formula; space group; method; result
NiZnGa2; Cmcm, orthorhombic; r²SCAN; "mean Bader basin volume (Ni) 13.5 Å³; mean Bader basin volume (Zn) 13.4 Å³; mean Bader basin volume (Ga) 14.6 Å³"
Rb2MnCl6; Fm-3m, cubic; r2SCAN+U+rVV10; "mean Bader basin volume (Rb) 25.9 Å³; mean Bader basin volume (Mn) 8.3 Å³; mean Bader basin volume (Cl) 28.7 Å³"
ordered RbSe0.5S1.5; C2/c, monoclinic; r2SCAN+rVV10; "mean Bader basin volume (Rb) 26.3 Å³; mean Bader basin volume (Se) 26.7 Å³; mean Bader basin volume (S) 29.8 Å³"
Nb4VW5; P4/mmm, tetragonal; r²SCAN; "mean Bader basin volume (Nb) 14.2 Å³; mean Bader basin volume (V) 10.7 Å³; mean Bader basin volume (W) 19.2 Å³"
Te3Se; Pmmn, orthorhombic; r2SCAN+rVV10; "mean Bader basin volume (Te) 31.0 Å³; mean Bader basin volume (Se) 28.3 Å³"
ordered Mg0.625Zn0.375; Cmmm, orthorhombic; r²SCAN; "mean Bader basin volume (Mg) 7.8 Å³; mean Bader basin volume (Zn) 36.6 Å³"
Fe3VSe4; P-4, tetragonal; r²SCAN; "mean Bader basin volume (Fe) 14.1 Å³; mean Bader basin volume (V) 11.1 Å³; mean Bader basin volume (Se) 30.3 Å³"
B2 TiBe; -; r²SCAN; "mean Bader basin volume (Ti) 11.8 Å³; mean Bader basin volume (Be) 13.3 Å³"
Zr2CuIn3; Cm; r²SCAN; "mean Bader basin volume (Zr) 17.5 Å³; mean Bader basin volume (Cu) 17.3 Å³; mean Bader basin volume (In) 23.5 Å³"
Na4Mn2O5; Fddd, orthorhombic; r2SCAN+U; "mean Bader basin volume (Na) 8.3 Å³; mean Bader basin volume (Mn) 10.6 Å³; mean Bader basin volume (O) 15.4 Å³"
Nb3SeI6Br; P3m1, trigonal; r2SCAN+rVV10; "mean Bader basin volume (Nb) 15.3 Å³; mean Bader basin volume (Se) 28.5 Å³; mean Bader basin volume (I) 38.4 Å³; mean Bader basin volume (Br) 32.2 Å³"
Sc4Bi2SbAs; P2/m; r2SCAN+rVV10; "mean Bader basin volume (Sc) 12.2 Å³; mean Bader basin volume (Bi) 39.0 Å³; mean Bader basin volume (Sb) 37.5 Å³; mean Bader basin volume (As) 33.1 Å³"
SrCuGaAl; R3m, rhombohedral; r²SCAN; "mean Bader basin volume (Sr) 21.4 Å³; mean Bader basin volume (Cu) 23.9 Å³; mean Bader basin volume (Ga) 27.7 Å³; mean Bader basin volume (Al) 15.9 Å³"
LaNi4As2; R-3m, rhombohedral; r²SCAN; "mean Bader basin volume (La) 21.7 Å³; mean Bader basin volume (Ni) 11.9 Å³; mean Bader basin volume (As) 18.7 Å³"
Nb4AgGaC2; P-6m2, hexagonal; r²SCAN; "mean Bader basin volume (Nb) 13.9 Å³; mean Bader basin volume (Ag) 21.6 Å³; mean Bader basin volume (Ga) 19.4 Å³; mean Bader basin volume (C) 11.1 Å³"
Y3Rh2IrSn3; P-62m; r²SCAN; "mean Bader basin volume (Y) 15.3 Å³; mean Bader basin volume (Rh) 25.9 Å³; mean Bader basin volume (Ir) 24.1 Å³; mean Bader basin volume (Sn) 22.7 Å³"
Ti6CoSe2; P-62m, hexagonal; r²SCAN; "mean Bader basin volume (Ti) 12.2 Å³; mean Bader basin volume (Co) 20.4 Å³; mean Bader basin volume (Se) 22.5 Å³"
Sc2Fe3Ga; R-3m, rhombohedral; r²SCAN; "mean Bader basin volume (Sc) 11.5 Å³; mean Bader basin volume (Fe) 16.7 Å³; mean Bader basin volume (Ga) 18.1 Å³"
K5RhO4; Pmmn, orthorhombic; r²SCAN; "mean Bader basin volume (K) 18.3 Å³; mean Bader basin volume (Rh) 17.0 Å³; mean Bader basin volume (O) 17.5 Å³"
Ba2Zn3Ga; Cm, monoclinic; r²SCAN; "mean Bader basin volume (Ba) 30.6 Å³; mean Bader basin volume (Zn) 26.4 Å³; mean Bader basin volume (Ga) 28.8 Å³"
TiWAs4; Cm, monoclinic; r²SCAN; "mean Bader basin volume (Ti) 9.8 Å³; mean Bader basin volume (W) 14.8 Å³; mean Bader basin volume (As) 19.7 Å³"
C17H15BF2N2O2; P-1; r2SCAN+rVV10; "mean Bader basin volume (C) 10.2 Å³; mean Bader basin volume (H) 6.3 Å³; mean Bader basin volume (B) 1.2 Å³; mean Bader basin volume (O) 15.4 Å³; mean Bader basin volume (N) 13.3 Å³; mean Bader basin volume (F) 16.1 Å³"
Ca2ScPt2; C2/c, monoclinic; r²SCAN; "mean Bader basin volume (Ca) 15.3 Å³; mean Bader basin volume (Sc) 14.5 Å³; mean Bader basin volume (Pt) 37.8 Å³"
TaMoPt2; I4/mmm, tetragonal; r²SCAN; "mean Bader basin volume (Ta) 12.7 Å³; mean Bader basin volume (Mo) 14.0 Å³; mean Bader basin volume (Pt) 17.9 Å³"